Computed values

zirconium niobium carbide ZrNb2C3 in P-3m1 / revTPSS / net spin moment 0.00 μB/atom
Co-Sn compound CoSn3 in P2_1/m / r2SCAN meta-GGA / net spin moment 0.24 μB/atom
La-Zr-In compound La12ZrIn3 in P4/mmm / r2SCAN meta-GGA / net spin moment 0.02 μB/atom
potassium strontium molybdenum fluoride KSrMoF6 in P-31c / r2SCAN+U / net spin moment 0.33 μB/atom
Sc4RuPd in P4/mmm / r2SCAN meta-GGA / net spin moment 0.00 μB/atom
Ca4 S1 Sb2 in I-42d / r2SCAN+rVV10 / net spin moment 0.00 μB/atom
thallium bismuth manganese selenide Tl3Bi2MnSe6 in C2/m / r2SCAN+rVV10 / net spin moment 0.34 μB/atom
Se3 Te1 V1 W1 in P3m1, same cell size and shape as TaWSe3Te / r2SCAN+rVV10 / net spin moment 0.17 μB/atom